- CuInMo2O8 (No. 15): HSE06 with spin–orbit coupling undoped carriers of each sign (600 K) 5.9e+15 per cm³, undoped carriers of each sign (900 K) 4.8e+17 per cm³
- MnFe (Imma), (001) surface: r2SCAN meta-GGA surface energy 2.54 J/m2
- Pd9InGa2 (No. 123): r2SCAN meta-GGA colour CIELAB (L*) 85, colour CIELAB (a*) -2, colour CIELAB (b*) 5, colour CIELAB (C*) 6
- KGdNb6Cl18 (No. 146): r²SCAN+rVV10 electrons per atom (filled shells, K 3p) 6.0, band centre from the valence band top (filled shells, K 3p) -14.26 eV, electrons per atom (filled shells, Gd 5d) 1.6, electrons per atom (filled shells, Gd 4f) 7.1, band centre from the valence band top (filled shells, Gd 4f) -5.59 eV, electrons per atom (filled shells, Nb 4d) 3.8
- BaAu3TlIn2 (No. 6): r2SCAN meta-GGA volume 25.0 Å³/atom
- MnFe6In4TiO18 (P21212): r²SCAN+U density 5.68 g/cm³, energy above competing phases 42 meV/atom
- Sm2OSeF2 (No. 176), at 600 K: r2SCAN meta-GGA lattice thermal conductivity (a) 1.2 W/(m K), lattice thermal conductivity (b) 1.2 W/(m K), lattice thermal conductivity (c) 3.2 W/(m K)
- MgCr4S8 (No. 166): HSE06 hybrid DFT theoretical gap of one spin 2.34 eV
- La3MgAlS7 (P63), S vacancy, site 6c at 0.1 0.58 0.27: r²SCAN with HSE06 band edges unpaired electrons (charge +2) 0.00, unpaired electrons (charge 0) 0.00, unpaired electrons (charge -1) 1
- MnPd5Au6 (Cmmm): r2SCAN meta-GGA electrons per atom (filled shells, Mn 3d) 5.4, band centre from the Fermi level (filled shells, Mn 3d) -3.39 eV, electrons per atom (filled shells, Pd 4d) 9.4, band centre from the Fermi level (filled shells, Pd 4d) -2.23 eV, electrons per atom (filled shells, Au 5d) 9.7, band centre from the Fermi level (filled shells, Au 5d) -4.32 eV
- SrMgP3O2N5 (P21/c), at 300 K: r2SCAN meta-GGA lattice thermal conductivity within one 100 nm grain (a) 2.9 W/(m K), lattice thermal conductivity within one 100 nm grain (b) 2.7 W/(m K), lattice thermal conductivity within one 100 nm grain (c) 2.3 W/(m K)
- Hf3VZn8 (No. 160): r2SCAN meta-GGA shear modulus 75.2 GPa, Young's modulus 187 GPa, Poisson ratio 0.25, density 9.85 g/cm³, hydrostatic bulk modulus 123 GPa, universal anisotropy index 0.01
- SrCa7Mn5Ti3O22 (P1): r²SCAN+U shifted to the HSE06 gap theoretical onset above band gap 0.32 eV, onset of direct absorption at 10 per μm 2.77 eV, direct absorption at 589 nm 4.3 per μm, efficiency of an ideal solar cell 0.5 μm thick by direct absorption 20.8 %
- OsSb2O7 (No. 9): r²SCAN+rVV10 formation energy -1.30 eV/atom
- Sr2InRuO6 (P21/c): r2SCAN meta-GGA bulk modulus 160 GPa
- pyrochlore Cd2Ta2O7(110) surface: r2SCAN meta-GGA surface energy 1.56 J/m2